DFT results

Compound & Space group & Case & Functional & Remark & Result \\
\hline
CdSn₂Te₃ & I4/mmm, tetragonal & neutral vacant Cd site (VCd), 30-atom cell & r2SCAN meta-GGA & - & mean radial displacement of the defect's first coordination shell (positive outward) 0.124 Å; largest displacement magnitude among host-lattice atoms 0.195 Å \\
ordered Sr₀.₂₅Ca₀.₇₅Ag & P3m1, trigonal & - & HISS & - & DOS near E_F (about ±0.2 eV) 0.473 states/eV per atom \\
ordered Mg₀.₅Zn₀.₅S₀.₂₅Te₀.₅Se₀.₂₅ & Pm, monoclinic & - & PET-OMAD-S (machine-learned potential) & without LO-TO splitting & highest-frequency Γ mode without LO–TO splitting 316 1/cm \\
Ba₅ScTi₄O₁₅ & Cm, monoclinic & neutral vacant Ba site (VBa), site 2a at 0 0 0, Ba-rich & r2SCAN meta-GGA & - & formation energy 9.2 eV \\
PtCrO₄ & I4₁md, tetragonal & - & r2SCAN meta-GGA & - & unscreened plasma energy of the conduction electrons 2.16 eV; first (lowest) plasmon energy 10.22 eV; solar-weighted absorptance of an optically thick sample 74 %; T_vis of a 10 nm film 63 %; spectral extent of optical hyperbolicity 0.00 eV; average imaginary part of the interband relative permittivity (800–2500 nm) 3.6 \\
HfTa₂C & Cmcm, orthorhombic & - & DFT (PBEsol) & - & DOS near E_F (about ±0.4 eV) 0.474 states/eV per atom; configurational energy relative to the ordered Cmmm structure containing 67% unlike pairs 135.0 meV per atom \\
La₂Ce₃YN₆ & C2/m, monoclinic & - & r2SCAN meta-GGA & - & electric field gradient (EFG) V_zz at lanthanum nuclei -1.66 ×10²¹ V/m²; quadrupole asymmetry parameter for lanthanum 0.20; La quadrupolar coupling magnitude 8.29 MHz; max. NQR freq. (La) 1.77 MHz; electric field gradient (EFG) V_zz at yttrium nuclei -2.39 ×10²¹ V/m²; quadrupole asymmetry parameter for yttrium 0.26 \\
Y₅ThN₄ & C2/m, monoclinic & - & r2SCAN meta-GGA & - & particle elongation (Gibbs–Wulff construction) 1.03; equilibrium crystal shape (ECS) flatness 1.049; largest {hkl} Wulff area fraction 61 %; ⟨γ⟩_Wulff 1.06 J m⁻²; E_form (5 nm NP) -1.272 eV atom⁻¹; ECS sphericity 0.83 \\
Ti₃NbC₃ & Cmcm, orthorhombic & - & SOGGA & - & DOS near E_F (about ±0.4 eV) 0.373 states/eV per atom \\
α'-Sr₂SiO₄(011) surface & Pnma, orthorhombic & - & r2SCAN meta-GGA & - & surface energy σ 0.9 J m⁻² \\
ordered YIn₁.₅Al₁.₅ & Pmmm, orthorhombic & - & r2SCAN meta-GGA & - & single-crystal elastic constant C44 43.3 GPa; single-crystal elastic constant C55 42.5 GPa; single-crystal elastic constant C66 45.3 GPa \\
C₅H₉NO₆S & P-1, triclinic & - & r2SCAN+rVV10 shifted to the HSE06 gap & - & refractive index at 589 nm in a direction 25° from the b axis 1.62; refractive index at 589 nm in a direction 17° from the a axis 1.63; index of refraction at 589 nm for light polarized 24° from the c-axis 1.72 \\
HfMn & Fd-3m, cubic & - & r2SCAN meta-GGA & - & mean atomic volume 18 Å3/atom \\
PtAlCrO₆ & P4₂nm, tetragonal & - & r2SCAN meta-GGA & - & electric field gradient (EFG) V_zz at aluminum nuclei 0.68 ×10²¹ V/m²; quadrupole asymmetry parameter for aluminum 0.67; Al quadrupolar coupling magnitude 2.43 MHz; max. NQR freq. (Al) 0.678 MHz; electric field gradient (EFG) V_zz at chromium nuclei -6.23 ×10²¹ V/m²; quadrupole asymmetry parameter for chromium 0.61 \\
film of Ibam Ba₂ZnBi₂(010) on P6₃mc cadmium selenide (11-20) & - & - & r2SCAN+rVV10 & - & work of separation (WoS) 0.78 J m⁻²; smallest cross-interface atomic separation 3.01 Å; interface dipole (ID) -2.29 eV \\
ordered PbS₀.₂₅Se₀.₅Te₀.₂₅ & C2/m, monoclinic & -1.5% biaxial strain in the (001) plane & DFT (PBEsol) & - & mean atomic volume 28 Å3/atom \\
Y₂Co₃Al₉ & Cmcm, orthorhombic & - & r2SCAN meta-GGA & - & bulk modulus K 120 GPa \\
Ba3CaPa2N6 & C2/m & - & r2SCAN meta-GGA & - & calculated direct gap E_g^dir 0.29 eV; calculated E_g (with SOC) 0.15 eV \\
Au4CaSb2 & R-3m & - & PET-OMAD-S (machine-learned potential) & - & bulk modulus K 65 GPa \\
HfSe₂ & R-3m, rhombohedral & - & r2SCAN+rVV10 and r2SCAN & - & electron Fröhlich coupling constant 1.33; e⁻ polaron binding energy 31 meV; electron-polaron mass m_pol 0.55 mₑ; hole–LO-phonon Fröhlich coupling α_h 1.18; hole polaron binding energy 27 meV; polaron effective mass m_p* (holes) 0.48 mₑ \\
Ca₅Ag₄Zn(100) surface & P4/mmm, tetragonal & 3 Ag (out of Ag₄Zn) termination above 5 Ca and, on the other side, AgZn (out of Ag₄Zn) termination above 5 Ca & r2SCAN meta-GGA & - & mean surface energy γ 0.85 J m⁻²; tensile surface stress averaged over both faces and all in-plane directions -0.1 N/m \\
CaGa₂Te₄ & Cccm, orthorhombic & - & r2SCAN+rVV10 & - & centroid of the occupied Te 5p PDOS (E_VBM = 0) -2.13 eV \\
TiVAu & P4/nmm, tetragonal & - & r2SCAN meta-GGA & - & calculated bandgap 0.0 eV \\
Ga₂AlBSb₄ & P-42m, tetragonal & - & PET-OMat-S (machine-learned potential) & - & G_VRH 30.53 GPa; Hill Young's modulus E_H 77.19 GPa; elastic modulus C11 84.91 GPa; elastic modulus C12 40.66 GPa; elastic modulus C13 39.66 GPa; elastic modulus C33 81.60 GPa \\